First-principles data

[r²SCAN] CrV3Se6 (space group P-1): vibrational entropy (50 K) = 33 J/(mol K), vibrational entropy (100 K) = 114 J/(mol K), vibrational entropy (200 K) = 248 J/(mol K), vibrational entropy (298 K) = 340 J/(mol K), vibrational entropy (600 K) = 509 J/(mol K), vibrational entropy (1000 K) = 635 J/(mol K)
[r²SCAN] RuNd₂NaO₆ (space group P2₁/c): vibrational entropy (50 K) = 16 J/(mol K), vibrational entropy (100 K) = 56 J/(mol K), vibrational entropy (200 K) = 141 J/(mol K), vibrational entropy (298 K) = 213 J/(mol K), vibrational entropy (600 K) = 366 J/(mol K), vibrational entropy (1000 K) = 489 J/(mol K)
[r²SCAN] fergusonite LaNbO4 (space group C2/c): vibrational entropy (50 K) = 9.6 J/(mol K), vibrational entropy (100 K) = 35.4 J/(mol K), vibrational entropy (200 K) = 87.0 J/(mol K), vibrational entropy (298 K) = 129.6 J/(mol K), vibrational entropy (600 K) = 220.2 J/(mol K), vibrational entropy (1000 K) = 293.4 J/(mol K)
[r²SCAN] pyrochlore thulium stannate (Tm2Sn2O7): vibrational entropy (50 K) = 19 J/(mol K), vibrational entropy (100 K) = 63 J/(mol K), vibrational entropy (200 K) = 154 J/(mol K), vibrational entropy (298 K) = 231 J/(mol K), vibrational entropy (600 K) = 397 J/(mol K), vibrational entropy (1000 K) = 530 J/(mol K)
[r2SCAN+U] gadolinite-(Y) (FeBe₂Y₂Si₂O₁₀): vibrational entropy (50 K) = 8 J/(mol K), vibrational entropy (100 K) = 44 J/(mol K), vibrational entropy (200 K) = 146 J/(mol K), vibrational entropy (298 K) = 241 J/(mol K), vibrational entropy (600 K) = 473 J/(mol K), vibrational entropy (1000 K) = 672 J/(mol K)
[r2SCAN+rVV10] Ba4TiP4 (space group P-43n): vibrational entropy (50 K) = 54.0 J/(mol K), vibrational entropy (100 K) = 137.7 J/(mol K), vibrational entropy (200 K) = 261.0 J/(mol K), vibrational entropy (298 K) = 342.0 J/(mol K), vibrational entropy (600 K) = 494.1 J/(mol K), vibrational entropy (1000 K) = 607.5 J/(mol K)
[r²SCAN] AgY₂F₇ (space group R3̄m): vibrational entropy (50 K) = 29 J/(mol K), vibrational entropy (100 K) = 89 J/(mol K), vibrational entropy (200 K) = 199 J/(mol K), vibrational entropy (298 K) = 282 J/(mol K), vibrational entropy (600 K) = 444 J/(mol K), vibrational entropy (1000 K) = 569 J/(mol K)
[r2SCAN+rVV10] TiP₂Se₆ (space group R3): vibrational entropy (50 K) = 42.3 J/(mol K), vibrational entropy (100 K) = 113.4 J/(mol K), vibrational entropy (200 K) = 223.2 J/(mol K), vibrational entropy (298 K) = 300.6 J/(mol K), vibrational entropy (600 K) = 449.1 J/(mol K), vibrational entropy (1000 K) = 561.6 J/(mol K)
[r²SCAN] La4Pb3 (space group I-43d): vibrational entropy (50 K) = 75.6 J/(mol K), vibrational entropy (100 K) = 170.1 J/(mol K), vibrational entropy (200 K) = 283.5 J/(mol K), vibrational entropy (298 K) = 352.1 J/(mol K), vibrational entropy (600 K) = 473.2 J/(mol K), vibrational entropy (1000 K) = 562.1 J/(mol K)
[r²SCAN] Mg₁₁Cu₂O₁₃ (space group C2/m): vibrational entropy (50 K) = 8 J/(mol K), vibrational entropy (100 K) = 49 J/(mol K), vibrational entropy (200 K) = 218 J/(mol K), vibrational entropy (298 K) = 390 J/(mol K), vibrational entropy (600 K) = 777 J/(mol K), vibrational entropy (1000 K) = 1092 J/(mol K)
[r²SCAN] PtMnSrO₆ (space group P312): vibrational entropy (50 K) = 15.3 J/(mol K), vibrational entropy (100 K) = 48.6 J/(mol K), vibrational entropy (200 K) = 117.9 J/(mol K), vibrational entropy (298 K) = 178.2 J/(mol K), vibrational entropy (600 K) = 312.3 J/(mol K), vibrational entropy (1000 K) = 421.2 J/(mol K)
[r2SCAN+rVV10] PbBa₄Cl₁₀ (space group R3̄m): vibrational entropy (50 K) = 99 J/(mol K), vibrational entropy (100 K) = 255 J/(mol K), vibrational entropy (200 K) = 478 J/(mol K), vibrational entropy (298 K) = 621 J/(mol K), vibrational entropy (600 K) = 878 J/(mol K), vibrational entropy (1000 K) = 1068 J/(mol K)
[r2SCAN+rVV10] C₄H₁₂N₂NiO₆S₂ (space group P2₁/c): vibrational entropy (50 K) = 24 J/(mol K), vibrational entropy (100 K) = 78 J/(mol K), vibrational entropy (200 K) = 186 J/(mol K), vibrational entropy (298 K) = 281 J/(mol K), vibrational entropy (600 K) = 524 J/(mol K), vibrational entropy (1000 K) = 770 J/(mol K)
[r²SCAN] RbHSeO₄ (rubidium hydrogen selenate) (space group P2₁2₁2₁): vibrational entropy (50 K) = 30.1 J/(mol K), vibrational entropy (100 K) = 69.3 J/(mol K), vibrational entropy (200 K) = 127.4 J/(mol K), vibrational entropy (298 K) = 170.8 J/(mol K), vibrational entropy (600 K) = 264.6 J/(mol K), vibrational entropy (1000 K) = 343.7 J/(mol K)
[r2SCAN+rVV10] SnBa₂Te₃ (space group P3̄m1): vibrational entropy (50 K) = 70.8 J/(mol K), vibrational entropy (100 K) = 153.6 J/(mol K), vibrational entropy (200 K) = 250.8 J/(mol K), vibrational entropy (298 K) = 309.6 J/(mol K), vibrational entropy (600 K) = 413.4 J/(mol K), vibrational entropy (1000 K) = 489.6 J/(mol K)
[r²SCAN] SnAuSm (space group P6₃mc): vibrational entropy (50 K) = 23.7 J/(mol K), vibrational entropy (100 K) = 59.4 J/(mol K), vibrational entropy (200 K) = 106.2 J/(mol K), vibrational entropy (298 K) = 135.0 J/(mol K), vibrational entropy (600 K) = 186.6 J/(mol K), vibrational entropy (1000 K) = 224.7 J/(mol K)
[r²SCAN] InCu₂YO₄ (space group P3̄m1): vibrational entropy (50 K) = 20.8 J/(mol K), vibrational entropy (100 K) = 60.8 J/(mol K), vibrational entropy (200 K) = 135.2 J/(mol K), vibrational entropy (298 K) = 194.4 J/(mol K), vibrational entropy (600 K) = 317.6 J/(mol K), vibrational entropy (1000 K) = 416.0 J/(mol K)
[r2SCAN+U] TiYSi₂O₇ (space group C2): vibrational entropy (50 K) = 8 J/(mol K), vibrational entropy (100 K) = 35 J/(mol K), vibrational entropy (200 K) = 106 J/(mol K), vibrational entropy (298 K) = 169 J/(mol K), vibrational entropy (600 K) = 320 J/(mol K), vibrational entropy (1000 K) = 449 J/(mol K)
[r²SCAN] PtCa₂O₄ (space group Cmmm): vibrational entropy (50 K) = 7.7 J/(mol K), vibrational entropy (100 K) = 29.4 J/(mol K), vibrational entropy (200 K) = 82.6 J/(mol K), vibrational entropy (298 K) = 131.6 J/(mol K), vibrational entropy (600 K) = 238.0 J/(mol K), vibrational entropy (1000 K) = 323.4 J/(mol K)
[r²SCAN] Mn₂C (space group Pnnm): vibrational entropy (50 K) = 2.4 J/(mol K), vibrational entropy (100 K) = 13.2 J/(mol K), vibrational entropy (200 K) = 38.4 J/(mol K), vibrational entropy (298 K) = 59.4 J/(mol K), vibrational entropy (600 K) = 105.0 J/(mol K), vibrational entropy (1000 K) = 141.6 J/(mol K)
[r²SCAN] AgS₂O₇ (silver(II) pyrosulfate) (space group P1̄): vibrational entropy (50 K) = 27 J/(mol K), vibrational entropy (100 K) = 70 J/(mol K), vibrational entropy (200 K) = 142 J/(mol K), vibrational entropy (298 K) = 201 J/(mol K), vibrational entropy (600 K) = 333 J/(mol K), vibrational entropy (1000 K) = 448 J/(mol K)
[r²SCAN] type-I clathrate Si (space group Pm-3n): vibrational entropy (50 K) = 0.8 J/(mol K), vibrational entropy (100 K) = 3.9 J/(mol K), vibrational entropy (200 K) = 12.0 J/(mol K), vibrational entropy (298 K) = 19.2 J/(mol K), vibrational entropy (600 K) = 34.6 J/(mol K), vibrational entropy (1000 K) = 46.9 J/(mol K); vs observed: Si (Fd-3m): standard entropy 18.83 J/(mol K) (298.15 K)
[r²SCAN] SnRh₂ (space group Pnma): vibrational entropy (50 K) = 11.1 J/(mol K), vibrational entropy (100 K) = 37.8 J/(mol K), vibrational entropy (200 K) = 79.8 J/(mol K), vibrational entropy (298 K) = 107.7 J/(mol K), vibrational entropy (600 K) = 158.7 J/(mol K), vibrational entropy (1000 K) = 196.8 J/(mol K)
[r²SCAN] BaO₃ (space group Aea2): vibrational entropy (50 K) = 14.0 J/(mol K), vibrational entropy (100 K) = 38.8 J/(mol K), vibrational entropy (200 K) = 79.6 J/(mol K), vibrational entropy (298 K) = 110.0 J/(mol K), vibrational entropy (600 K) = 170.8 J/(mol K), vibrational entropy (1000 K) = 219.6 J/(mol K)